When Ni3Ga2Sb2 (C2/m) is calculated with PET-OMat-S (machine-learned potential), the unit cell volume (14 atoms) is 238.2 Å³.
We ran TM on AlPOTeSe2 (P1) and found that its volume of the conventional unit cell is 148.2 Å³ and its number of formula units Z is 1.
We ran r2SCAN+U on In3MnO6 (R-3) and found that its unit cell volume (hexagonal axes, 60 atoms) is 747.6 Å³.
When Rh3CaGe2 (Imma) is calculated with r²SCAN, the conventional cell volume (24 atoms) is 406.3 Å³.
When Ti2WRh9 (P4/mmm) is calculated with r²SCAN, the unit cell volume (Z = 1) is 167.9 Å³.
When SrV2O6 (C2/m) is calculated with MS2, the cell volume V is 233.8 Å³ and the number of formula units Z is 2.
When InGaN2 (P-4m2) is calculated with GGA-PBE, the unit cell volume is 55.18 Å³, the number of formula units Z is 1 and the volume per atom is 13.79 Å³.
When Mo2RuAl (P4mm) is calculated with GGA-PBEsol, the volume of the unit cell is 58.12 Å³, the number of atoms in the cell is 4 and the volume per atom is 14.53 Å³.
We ran rSCAN on RuNbZrN3 (P6322) and found that its cell volume V (Z = 2) is 131.7 Å³.
We ran PET-MAD-S 1.6 (machine-learned potential) on SnCd2Pb2Se5 (R3m) and found that its cell volume V (hexagonal axes) is 1581 Å³ and its number of atoms in the cell is 60.
We ran GGA-PBEsol on CdMgTe2 (I-42d) and found that its unit-cell volume (16 atoms) is 540.6 Å³ and its volume per atom is 33.79 Å³.
We ran r²SCAN on Os2BaB2 (I4/mmm) and found that its cell volume (10 atoms) is 184.1 Å³.
We ran rev-vdW-DF2 on Si2BiO3 (Cmcm) and found that its unit-cell volume (24 atoms) is 454.8 Å³ and its volume per atom is 18.95 Å³.
We ran r²SCAN on FeGeAsO (Pmc21) and found that its volume of the conventional unit cell (8 atoms) is 135.1 Å³.
When CO2 (R-3m) is calculated with r2SCAN+rVV10, the unit cell volume (hexagonal axes, 9 atoms) is 118.6 Å³.
We ran r²SCAN on CdHg5S3Se3 (P3m1) and found that its volume of the unit cell is 333.6 Å³ and its number of atoms in the cell is 12.
When Cd2Cu2MgSr (P-3m1) is calculated with GGA-PBEsol, the unit cell volume is 128.2 Å³ and the number of formula units Z is 1.
We ran GGA-PBEsol on Al3Se2 (R-3m) and found that its cell volume V (hexagonal axes, 15 atoms) is 291.6 Å³.
When MoW12Sc7O48 (P1) is calculated with r²SCAN, the volume of the conventional unit cell (68 atoms) is 1247 Å³.
We ran r²SCAN on Pb2Pd2Sr (P4/nmm) and found that its unit cell volume is 251.6 Å³, its number of formula units Z is 2 and its volume per atom is 25.16 Å³.
We ran r²SCAN on CsRuO3 (R-3m) and found that its unit cell volume (hexagonal axes, 30 atoms) is 514.5 Å³.
We ran CHGNet 0.3.0 (machine-learned potential) on Mo2O3S3 (C2/m) (remark: doubtful: it relaxed to a cell whose proportions differ from the given one's by over 8%) and found that its volume of the unit cell is 331.3 Å³ and its number of formula units Z is 2.
When Pt4Nb (I4/m) is calculated with PET-OMat-S (machine-learned potential), the cell volume V is 159.2 Å³ and the number of formula units Z is 2.
When Ta3Ti (Fm-3m) is calculated with HSE, the unit cell volume (16 atoms) is 285.2 Å³.